First-principles data

## Sc4SnC2Se (space group P-6m2)
DFT-r2SCAN results
remark: metallic, and in good metals electrons carry most of the heat
electronic thermal conductivity κ_e at 300 K estimated using the Wiedemann-Franz law: 15 W/(m·K)
bulk-to-shear modulus ratio: 1.43
longitudinal acoustic velocity: 6.62 km s⁻¹
transverse elastic wave velocity v_t: 3.98 km s⁻¹
average elastic wave velocity v_m: 4.41 km s⁻¹
T_Debye: 506 K
κ_ph,min: 1.2 W/(m·K)

## AgC2N5 (space group P21/c)
DFT-r2SCAN results
electron occupation of the 4d subshell per silver atom: 9.8
silver 4d band centre (filled states only, valence band top at zero): -1.73 eV
electron occupation of the 2p subshell per carbon atom: 2.2
carbon 2p band centre (filled states only, valence band top at zero): -5.61 eV
electron occupation of the 2p subshell per nitrogen atom: 3.2
nitrogen 2p band centre (filled states only, valence band top at zero): -4.54 eV

## Mg3CrH8 (space group P212121)
DFT-r2SCAN results
distance to the convex hull: 0.0 meV per atom
cohesive energy E_c: 2.49 eV atom⁻¹
theoretical density: 2.29 g/cm3

## LiErGe (space group P-62m), (10-10) slab, Er-terminated, with Ge beneath
DFT-r2SCAN results
displacement of surface erbium atoms away from the middle of the slab: -0.17 angstrom

## TlCoCl4 (space group P-1)
r2SCAN+U+rVV10 results
Tl-site V_zz: 5.54 ×10²¹ V/m²
η of the EFG at Tl: 0.65
Co-site V_zz: 15.5 ×10²¹ V/m²
η of the EFG at Co: 0.20
Co NQCC (absolute value): 158 MHz
highest nuclear quadrupole resonance frequency of cobalt: 33.6 MHz

## Pt(110) on a BaSiN2(010) substrate
r2SCAN+rVV10 results
remark: this method failed a lab check: work of separation
ideal work of separation (W_sep): 1.24 J m-2

## Ba7PbMn6O20 (space group Cm)
r2SCAN+U results
calculated electronic band gap: 1.9 eV

## Zr2Rh5Si3 (space group Cmc21)
DFT-r2SCAN results
average Bader charge of Zr: 1.73 e
average Bader charge of Rh: -0.93 e
average Bader charge of Si: 0.40 e

## BaMgO2 (space group P4/nmm), Al_Mg defect
DFT-HSE06 results
(+/0) charge transition level above the VBM: 4.17 eV
(+/0) charge transition level below the CBM: 0.02 eV

## AlInP2(001) [zincblende (100)] deposited on CuBr(100), fit 2
r2SCAN+rVV10 with dielectric-dependent hybrid r2SCAN band edges results
remark: this method missed its lab check
valence band lineup (AlInP2 measured from CuBr): 0.02 eV
conduction band lineup (AlInP2 measured from CuBr): -0.29 eV

## CrB-type HfAl
DFT-r2SCAN results
total magnetic moment per atom: 0.0 μB/atom

## cobalt phosphorus trisulfide (CoPS3) (space group C2/m)
MS2 results
remark: in its own antiferromagnetic order
total magnetic moment per atom: 0.0 μB/atom

## TaNi6Cd (space group P4/mmm), -3% biaxial strain in the (001) plane
BEEF-vdW results
electronic DOS in a window of about ±0.2 eV centered on the Fermi energy: 0.733 states/eV per atom
total energy per atom referenced to zero strain: 18.04 meV per atom
mean in-plane normal stress in the tension-positive convention: -7.814 GPa

## ordered Cs0.5Rb0.5Br0.75I0.25 (space group Cmmm)
DFT-r2SCAN results
cell volume per atom: 48 Å³ per atom

## RbTcHCl6 (space group P1)
DFT-HSE06 results
calculated electronic band gap: 2.9 eV

## a-InGaZnO4, Nb_In defect, averaged over sites
DFT-r2SCAN results
remark: the same calculation in HSE06 failed its lab check; a learned potential made the glass; only 1 of 6 sites gave a value
(2+/0) charge transition level above the VBM: 1.91 eV